First-principles data

- Heusler TiRu2Al (space group Fm-3m): DFT-r2SCAN bulk modulus 226 GPa
- hexagonal SrRh6Si4 (space group P-6m2, hexagonal): DFT-r2SCAN bulk modulus 199 GPa
- triclinic TiNbSbO6 (space group P-1, triclinic): DFT-r2SCAN bulk modulus 114 GPa
- tetragonal Mg5Ga4Al (space group P4/mmm, tetragonal): DFT-r2SCAN bulk modulus 56 GPa
- orthorhombic IrGe (space group Pnma, orthorhombic): PET-OMAD-S (machine-learned potential) bulk modulus 183 GPa
- tetragonal Rh3CuIn2 (space group P4/mmm, tetragonal): DFT-r2SCAN bulk modulus 183 GPa
- rhombohedral Hf3ZrC2 (space group R-3m, rhombohedral): r2SCAN+rVV10 bulk modulus 151 GPa
- BaPdGa6 (space group P4/mmm): PET-OMAD-S (machine-learned potential) bulk modulus 64 GPa